ScNiAl2 (Cmcm) by revTPSS => volume of the conventional unit cell 249.8 Å³, number of formula units Z 4
Tl2HgSiS4 (I-42m) by r²SCAN+rVV10 => unit cell volume 387.5 Å³, number of formula units Z 2